DFT results

Task: estimate the r²SCAN with HSE06 band edges result for a nitrogen vacancy in YSc5N6 [#12] (4i, frac. coords. 0.26 0 0.74, growth conditions minimizing the defect's E_form) (remark: further charges may be stable; Its formation energy is below zero at every Fermi level, so either the crystal takes up this defect in bulk, or a competing phase that would limit it isn't listed).
Answer: formation energy with Fermi level at valence band top (charge +3) -2.56 eV and formation energy with Fermi level at valence band top (charge +2) -2.44 eV

Task: estimate the r²SCAN+rVV10 with HSE06 band edges result for a barium vacancy in Ba4SeS3 [#65] (4j position, fractional coordinates 0, 0.25, 0.5, at the defect's most favourable allowed chemical potentials) (remark: further charges may be stable).
Answer: formation energy with Fermi level at valence band top (charge +3) 1.19 eV, formation energy with Fermi level at valence band top (charge +2) 1.16 eV, formation energy with Fermi level at valence band top (charge +1) 2.22 eV, formation energy with Fermi level at valence band top (charge 0) 3.31 eV, formation energy with Fermi level at valence band top (charge -1) 3.44 eV and formation energy with Fermi level at valence band top (charge -2) 4.50 eV

Task: estimate the r²SCAN+rVV10 with HSE06 band edges result for a selenium vacancy in tetradymite-type Sb2Te2Se (Δμ at the growth limit of lowest defect ΔHf).
Answer: formation energy with Fermi level at valence band top (charge +2) 0.83 eV and formation energy with Fermi level at valence band top (charge 0) 1.44 eV

Q: What does r²SCAN with HSE06 band edges give for N on O's site in CaZrGeO5 [P-1] (site 2i at 0.31 0.89 0.63, in the growth that favours it most) (remark: further charges may be stable)?
A: The formation energy with Fermi level at valence band top (charge +3) is -2.40 eV, the formation energy with Fermi level at valence band top (charge +2) is -0.81 eV, the formation energy with Fermi level at valence band top (charge +1) is 1.12 eV, the formation energy with Fermi level at valence band top (charge 0) is 3.06 eV and the formation energy with Fermi level at valence band top (charge -1) is 5.38 eV.

Q: What does r²SCAN with HSE06 band edges give for an arsenic-on-phosphorus antisite defect in ZnGeAsP [#9] (Δμ at the growth limit of lowest defect ΔHf)?
A: The formation energy with Fermi level at valence band top (charge 0) is 0.04 eV.

Q: What does r²SCAN with HSE06 band edges give for chromium incorporated on the gallium sublattice in Ag2GaAlS4 [#82] (Δμ at the growth limit of lowest defect ΔHf)?
A: The formation energy with Fermi level at valence band top (charge +2) is 0.86 eV, the formation energy with Fermi level at valence band top (charge +1) is 0.32 eV, the formation energy with Fermi level at valence band top (charge 0) is 1.22 eV, the formation energy with Fermi level at valence band top (charge -1) is 3.13 eV and the formation energy with Fermi level at valence band top (charge -2) is 6.28 eV.